DFT results

With r2SCAN+rVV10, we obtain for Cu2InSnSe4 [I-42m] a real part of the dielectric function at 633 nm of 7.9 and an Im(ε) at 633 nm of 3.4.

Calculations on cubic Laves phase YbRh2 with r²SCAN yield a real part of the dielectric function at 633 nm of -19 and an Im(ε) at 633 nm of 23.

Calculations on Ba2Sn2Bi [Cmmm] with r2SCAN+rVV10 yield a real part of the dielectric function at 633 nm of 5.7 and an Im(ε) at 633 nm of 17.

With r²SCAN, we obtain for Ag4Au7Al [P-3m1] a real part of the dielectric function at 633 nm of -16 and an Im(ε) at 633 nm of 5.7.